Calculated properties

formula & space group & case & method & remark & result \\
\hline
Fe$_{2}$NiAu & P4mm & - & r2SCAN meta-GGA & - & computed band gap with spin-orbit coupling 0.00 eV \\
LiNbIrAl & P-42m & - & r2SCAN meta-GGA & - & density 8.973 g/cm³; mean distance to the nearest neighbour 2.616 Å; lattice constant a 6.236 Å; lattice constant c 6.073 Å \\
Ti$_{8}$Nb$_{6}$Al & R$\bar{3}$ & - & r2SCAN meta-GGA & - & bulk modulus 124 GPa \\
Be$_{2}$C$_{3}$ & Pnnm & - & r2SCAN meta-GGA & - & computed smallest direct gap 2.498 eV \\
CaLa2NiPt8 & R-3m & - & r2SCAN meta-GGA & - & states at the Fermi level per eV per atom of its element (Ca 3d) 0.17; states at the Fermi level per eV per atom of its element (La 5d) 0.28; states at the Fermi level per eV per atom of its element (La 4f) 0.039; states at the Fermi level per eV per atom of its element (Ni 3d) 0.76; states at the Fermi level per eV per atom of its element (Pt 5d) 0.47 \\
U6Co12Ge4C & Im-3m & - & r2SCAN meta-GGA & - & states at the Fermi level per eV per atom of its element (U 6d) 0.62; states at the Fermi level per eV per atom of its element (U 5f) 1.74; states at the Fermi level per eV per atom of its element (Co 3d) 0.60; states at the Fermi level per eV per atom of its element (Ge 4s) 0.026; states at the Fermi level per eV per atom of its element (Ge 4p) 0.38; states at the Fermi level per eV per atom of its element (C 2p) 0.15 \\
ferrous orthotitanate & C2/c & T/K = 300 & r2SCAN+U & - & lattice thermal conductivity 3.8 W/(m K); isotopically pure lattice thermal conductivity 3.8 W/(m K); lattice thermal conductivity in 100 nm grains 3.0 W/(m K); lattice thermal diffusivity 1.3 mm²/s; isochoric heat capacity 2.92 MJ/(m³ K); heat capacity weighted anharmonic linewidth percent of frequency 4.1 \\
ZrNi$_{2}$B$_{2}$ & Cmc2$_{1}$ & - & r2SCAN meta-GGA & - & unscreened plasma energy of free electrons 3.48 eV; least unscreened plasma energy over polarisations 3.18 eV; lowest plasmon 19.81 eV; plasmonic quality −ε1/ε2 at 633 nm 0.10; sunlight absorbed by an opaque piece 42 %; daylight through a 10 nm film 24 % \\
NiW$_{3}$B$_{4}$ & Cm & +5.4% shear deformation between [100] and [010] & r2SCAN meta-GGA & without LO-TO splitting & highest zone-center phonon frequency 790 cm-1 \\
CsBr(110) [Pm$\bar{3}$m] on a Cu$_{3}$NbS$_{4}$(110) [P$\bar{4}$3m] substrate & - & - & r2SCAN+rVV10 with HSE06 band edges & - & valence offset (film less substrate) -1.65 eV; conduction offset (film less substrate) 1.33 eV \\
CaAgP(10$\bar{1}$0) [P$\bar{6}$2m] on a BaZrN$_{2}$(001) [P4/nmm] substrate & - & - & r2SCAN+rVV10 with HSE06 band edges & - & valence offset (film less substrate) 1.16 eV; conduction offset (film less substrate) -0.678 eV \\
BaCa$_{2}$O$_{3}$ & Immm & - & DFT (PBEsol) & - & transverse speed of sound in a polycrystal 2.899 km/s; elastic Debye temperature 378.7 K \\
K$_{3}$Tl$_{4}$Te$_{4}$ & Immm & - & DFT (PBEsol) & - & formation energy -0.55 eV/atom \\
hexagonal tungsten monocarbide & P$\bar{6}$m2 & indium substituting for tungsten, substituted fraction x = 1/18 & HSE06 hybrid DFT & - & substitution energy 6.33 eV \\
β-Si3N4 & P63/m & +1.5% biaxial strain in the (0001) plane & DFT-LDA & - & energy relative to the unstrained cell 8.036 meV/atom; mean in-plane stress, positive in tension 8.240 GPa \\
Na$_{2}$AuSb & Cmcm & carbon substituting for antimony, at the allowed chemical potentials that minimize its formation energy & r2SCAN+rVV10 with HSE06 band edges & further charges may be stable & formation energy with Fermi level in mid gap 3.69 eV \\